{"compound": "trigonal InGeTe3", "space_group": "#162", "system": "2D sheet, 1L nanosheet", "method": "r²SCAN", "CBM effective mass [m0]": 0.42}